Computed values

At the WC level, Mn$_2$FeAs [F$\bar{4}$3m] (remark: other calculations of this phase find no net moment) shows a total spin moment of 3.00 μB/formula unit.
At the r2SCAN meta-GGA level, Sr$_2$CrSbO$_6$ [R$\bar{3}$] (remark: the magnetic order is undecided) shows a total spin moment of 0.00 μB/formula unit.
According to HSE06+D3, Cs$_2$LaBiTe$_4$ [R$\bar{3}$m] has a total spin moment of 0.00 μB/formula unit.
At the PBEsol+SOC level, K$_2$NaSmCl$_6$ [Fm$\bar{3}$m] (remark: another spin order may be lower) shows a total spin moment of 4.96 μB/formula unit.
According to r2SCAN meta-GGA, BaFe$_2$(PO$_4$)$_2$ [P$\bar{1}$] has a total spin moment of 0.00 μB/formula unit.
At the HISS level, TiCoNiAl [F-43m] (remark: doubtful) shows a total spin moment of 2.0 μB/formula unit.
According to r2SCAN meta-GGA, TbZr2Te4 [C2/m] (remark: 4f moments left out) has a total spin moment of 0.00 μB/formula unit.
According to HSE06 hybrid DFT, TeO$_2$ [Fdd2] has a total spin moment of 0.00 μB/formula unit.
At the TPSS level, D019 Co$_3$Mo (remark: other calculations of this phase find no net moment) shows a total spin moment of 1.01 μB/formula unit.
According to r2SCAN meta-GGA, Cr$_8$FeSi$_3$ [P4$_2$/mmc] has a total spin moment of 1.87 μB/formula unit.
At the r2SCAN meta-GGA level, Y$_2$Bi$_4$O$_8$Te [P4/mmm] shows a total spin moment of 0.00 μB/formula unit.
According to r2SCAN+U, CuAl2O4 [P1] has a total spin moment of 0.00 μB/formula unit.
According to r2SCAN+rVV10, Cu$_2$MgO$_4$ [Fd$\bar{3}$m] has a total spin moment of 4.00 μB/formula unit.
At the r2SCAN meta-GGA level, Cr8Fe [I4/mmm] shows a total spin moment of 0.00 μB/formula unit.
At the r2SCAN+U level, Ni$_9$O$_{10}$ [P$\bar{1}$] shows a total spin moment of 0.00 μB/formula unit.
At the r2SCAN meta-GGA level, ZrReS$_4$ [P$\bar{6}$m2] shows a total spin moment of 0.35 μB/formula unit.
According to B3LYP, La$_5$Si$_3$ [I4/mcm] has a total spin moment of 0.25 μB/formula unit.
At the r2SCAN+rVV10 level, NaAlTe$_2$ [Ibam] shows a total spin moment of 0.00 μB/formula unit.
At the r2SCAN meta-GGA level, YNi$_4$CuP$_3$ [Cmcm] shows a total spin moment of 0.00 μB/formula unit.
According to r2SCAN meta-GGA, NiMnO(SO4) [C2/m] has a total spin moment of 3.00 μB/formula unit.
According to r2SCAN+rVV10, Ba$_2$PBr [R$\bar{3}$m] has a total spin moment of 0.00 μB/formula unit.
According to r2SCAN meta-GGA, CaCdZn$_2$O$_4$ [I$\bar{4}$2m] has a total spin moment of 0.00 μB/formula unit.
At the r2SCAN meta-GGA level, LaNiAl$_2$ [Cmcm] shows a total spin moment of 0.00 μB/formula unit.
At the rev-vdW-DF2 level, W$_3$VS$_7$Se [P3m1] (remark: another spin order may be lower) shows a total spin moment of 0.70 μB/formula unit.